Calculated properties

crystal  symmetry  functional  result
Ge2OF4  Cc  r²SCAN+rVV10 and r²SCAN  wavenumber ν̃ of the most intense IR line 934 1/cm; absolute infrared intensity of the most intense band 315 km/mol; total infrared intensity 2165 km/mol; highest polar longitudinal optical phonon frequency 969 1/cm
LaOsGe3  I4mm  DFT (r2SCAN)  mean atomic volume 20 Å³ per atom
MoPt6Zn  P4/mmm  DFT (r2SCAN)  occupation n_4d per Mo atom 5.1; mean energy of the filled molybdenum 4d states measured from the Fermi level -3.88 eV; occupation n_5d per Pt atom 9.0; mean energy of the filled platinum 5d states measured from the Fermi level -3.90 eV; occupation n_3d per Zn atom 10; mean energy of the filled zinc 3d states measured from the Fermi level -7.55 eV
W2IrNi  Pmm2  DFT (r2SCAN)  density of states within about 0.2 eV of the Fermi energy 0.622 states/eV per atom; Fermi velocity averaged over the Fermi surface 4.396 10⁵ m/s; direction-averaged Drude plasma frequency 5.283 eV; (ρλ)_avg over directions 9.213 10⁻¹⁶ Ω m²